{"formula": "Zr₂TaSn", "sg": "Cmcm", "xc": "PBEsol", "lowest optical-branch frequency at the BZ center (negative for an imaginary mode) [cm-1]": 75.73}